First-principles data

GFN1-xTB (tight binding) run on Sn4Si3Ge3 in Cm, no. 8 finished: unit cell volume = 525.5 Å³, number of atoms in the cell = 20, volume per atom = 26.28 Å³
PET-OMat-S (machine-learned potential) run on VCr2 in I4/mmm finished: unit cell volume (6 atoms) = 72.37 Å³